We ran r²SCAN+D3(BJ)-ATM on COS (space group R3m) (at 4 GPa) and found that its calculated VBM–CBM gap is 4.5 eV.

When rhombohedral Na4RhPu3S8 (space group No. 166) is calculated with HSE06, the calculated VBM–CBM gap is 1.2 eV.